Calculated properties

orthorhombic Mg3Pd5 (Pbam, #55) was studied in DFT (r2SCAN), where its unit cell volume (16 atoms) equals 245.8 Å³ and its volume per atom equals 15.36 Å³.
Na2Al2Si2Te2Se5S (P-1) was studied in r2SCAN+rVV10, where its unit cell volume (28 atoms) equals 782.3 Å³.
Within DFT (r2SCAN), orthorhombic vanadium pentoxide (V2O5) (Pnma, #62) is found to have a unit cell volume (28 atoms) of 344.1 Å³.
Within TM, Ta2VN3 (R32) is found to have a unit cell volume (hexagonal axes) of 182.1 Å³ and a number of formula units Z of 3.